First-principles data

HSE06 predicts that La_Sr in tetragonal Be₂SrN₂ in I4/mcm, tetragonal has a (+1/0) CTL above the VBM of 3.02 eV and a (+1/0) CTL below the CBM of 0.04 eV.
r²SCAN+rVV10 with HSE06 band edges gives Cd vacancy in chalcopyrite CdSnAs2 in I-42d a (0/−1) CTL above the VBM of 0.02 eV, a (0/−1) CTL below the CBM of 0.25 eV, a (−1/−2) CTL above the VBM of 0.08 eV and a (−1/−2) CTL below the CBM of 0.19 eV.
HSE06 predicts that Ba_Rb in monoclinic Ti₂RbBr₉ in P2/c, monoclinic has a (+1/0) CTL above the VBM of 1.89 eV and a (+1/0) CTL below the CBM of 0.80 eV.
r²SCAN with HSE06 band edges gives Mg on Y's site in Gd2S3-type Y2O3 in Pnma (site 4c at 0.18 0.25 0.2) a (0/−1) CTL above the VBM of 0.79 eV and a (0/−1) CTL below the CBM of 3.49 eV.
HSE06 gives Pb_Bi in orthorhombic BiAg₂SbSe₄ in Imma, orthorhombic a (0/−1) CTL above the VBM of 0.00 eV and a (0/−1) CTL below the CBM of 0.66 eV.
DD-RSH-CAM predicts that S_Sb in rhombohedral AlCdSbS in R3m, rhombohedral has a (+1/0) CTL above the VBM of 1.23 eV and a (+1/0) CTL below the CBM of 0.02 eV.
DD-RSH-CAM gives Hᵢ in tetragonal zinc orthotitanate (Zn₂TiO₄) in P4₃22, tetragonal a (+1/0) CTL above the VBM of 4.38 eV and a (0/−1) CTL above the VBM of 5.54 eV.
HSE06 gives Li on Hg's site in Hg2BeTe3 in Cmc21 a (0/−1) CTL above the VBM of 0.02 eV and a (0/−1) CTL below the CBM of 1.20 eV.
HSE06 gives F_Te in tetragonal Ag₅CsTe₃ in P4₂/mnm, tetragonal (Wyckoff position 4f (0.4, 0.4, 0)) a (+1/0) CTL above the VBM of 0.51 eV and a (+1/0) CTL below the CBM of 0.01 eV.
DD-RSH-CAM gives Si_Mg in akimotoite (magnesium metasilicate) in R3̄, rhombohedral a (−1/−2) CTL above the VBM of 9.04 eV and a (−1/−2) CTL below the CBM of 1.16 eV.
r²SCAN with HSE06 band edges gives Hᵢ in monoclinic calcium orthotellurate (Ca₃TeO₆) in P2₁/c, monoclinic a (+1/−1) CTL above the VBM of 4.01 eV and a (+1/−1) CTL below the CBM of 1.45 eV.
r²SCAN with HSE06 band edges gives Va_Cu in 2H-CuYO₂ in P6₃/mmc, hexagonal (remark: further charges may be stable) a (0/−1) CTL above the VBM of 0.58 eV and a (0/−1) CTL below the CBM of 3.37 eV.